| crystal | symmetry | functional | remark | result |
|---|---|---|---|---|
| Ga$_6$Ir$_7$Mn$_2$Li$_5$ | P$\bar{4}$m2, no. 115 | DFT-PBE | - | net magnetic moment 0.00 μB/formula unit |
| rhombohedral copper(I) iodide | R$\bar{3}$m, no. 166 | r2SCAN+D4 | - | net magnetisation per formula unit 0.00 Bohr magnetons |
| Sn$_4$Cu$_4$La$_3$ | Immm, no. 71 | DFT (r2SCAN) | - | total spin moment 0.00 μB/formula unit |
| double perovskite calcium magnesium tungstate | - | hybrid DFT (HSE06) | - | M$_{tot}$ 0.00 μB per formula unit |
| SrBi2S4 | Pnma | r2SCAN+rVV10 | - | magnetic moment 0.00 μB/formula unit |
| In$_3$S$_4$ | P$\bar{4}$3m, no. 215 | DFT (r2SCAN) | - | total magnetic moment per formula unit 0.00 μB |
| tetragonal thallium fluoride | P4/nmm, no. 129 | rev-vdW-DF2 | - | net magnetic moment 0.00 μB/formula unit |
| RhCo3 | P-6m2 | DFT-PBEsol | - | total spin moment 5.52 μB per formula unit |
| RbMgUTe3 | P21/m | r2SCAN+rVV10 | - | magnetic moment per formula unit 3.0 μB |
| FeCo6Al5 | P-3m1 | DFT (r2SCAN) | the magnetic order is undecided | net magnetic moment 0.00 μB/formula unit |
| ScAlH6 | R-3 | DFT (r2SCAN) | - | magnetic moment 0.00 μB/formula unit |
| Bi$_2$Au$_3$K$_3$ | R$\bar{3}$m, no. 166 | r2SCAN+rVV10 | - | total spin moment 0.00 μB per formula unit |
| Cd$_2$Si$_2$AsP$_3$ | C2, no. 5 | hybrid DFT (HSE06) | - | magnetic moment 0.00 μB/formula unit |
| CaCuAu | Pnma | DFT (r2SCAN) | - | total spin moment per formula unit 0.00 μB |
| Co3BeAl2 | P4/mmm | DFT (r2SCAN) | - | magnetic moment 0.00 μB/formula unit |
| NbLi$_6$PS$_8$ | F$\bar{4}$3m, no. 216 | DFT (r2SCAN) | - | magnetic moment 0.00 μB per formula unit |
| Mg3Ga3N5 | R-3m | hybrid DFT (HSE06) | - | total magnetic moment 0.00 μB/formula unit |
| MnCd$_6$Te$_7$ | R3m, no. 160 | DFT-PBEsol | another spin order may be lower | total spin moment per formula unit 5.00 μB |
| Bi$_2$Rb$_3$Br$_9$ | P321, no. 150 | r2SCAN+rVV10 | - | net magnetic moment 0.00 μB/formula unit |
| BiMnSbO$_6$ | P312, no. 149 | rMS-RPBEl | other calculations of this phase find no net moment | net magnetisation per formula unit 4.99 Bohr magnetons |
| CsMnVS4 | I-4 | DFT (r2SCAN) | - | net moment per formula unit 0.00 μB |
| TmPdGa$_{5}$ | P4/mmm | DFT (r2SCAN) | 4f moments left out | total spin moment 0.00 μB/formula unit |
| Ti$_2$Cu$_2$O$_5$ | P2, no. 3 | DFT (r2SCAN) | - | net magnetic moment 0.00 μB/formula unit |
| Ta$_3$ScS$_6$ | P6$_3$22, no. 182 | DFT (r2SCAN) | - | net moment 0.00 μB/formula unit |